Calculated properties

| Formula | Space group | Theory | Result |
|---|---|---|---|
| Ti$_{2}$Zr$_{2}$O | P4/mmm, no. 123 | r2SCAN | cell volume (Z = 1) 83.45 Å³ |
| ordered Ga$_{0.875}$Al$_{0.125}$N | Cm, no. 8 | GFN1-xTB (tight binding) | unit-cell volume (32 atoms) 411.9 Å³ |